DFT results

Within r2SCAN meta-GGA, CuIr3Zn4 (Cmcm) is found to have a unit-cell volume (Z = 4) of 428.6 Å³.

Au8TaTi (Cmmm) was studied in DFT (PBEsol), where its cell volume equals 337.6 Å³ and its number of formula units Z equals 2.

BCaPd3 (Pm-3m) was studied in DFT (PBEsol), where its cell volume V equals 76.25 Å³ and its number of atoms in the cell equals 5.

Zr3Te2 (I4/mmm) was studied in r2SCAN+D4, where its cell volume V equals 260.1 Å³ and its number of atoms in the cell equals 10.